Simulation summary

hafnium oxide (100) (polar orthorhombic hafnia type) with a platinum(001) overlayer; r²SCAN+rVV10 (remark: this method failed a lab check: a work of adhesion's change between two substrates); work of separation 1.43 J/m²; work of adhesion (at most twice the metal's surface energy) 1.43 J/m²; contact angle 115 degrees
silver tin diselenide (P4/mmm); DFT (r2SCAN); formation energy -0.3 eV per atom; vs lab value: AgSnSe2 (Fm-3m): formation enthalpy = -148 kJ/mol (298 K, EMF)
amorphous Sc2O3, Hf on Sc's site, mean over sites; hybrid DFT (HSE06) (remark: this method failed its lab check; a learned potential made the glass; only 3 of 6 sites gave a value); effective correlation energy U (charge 0) -0.19 eV
SrAgSn (Pnma); DFT (r2SCAN); interband ε2 (3 eV) 9.0; interband ε2 (5 eV) 5.2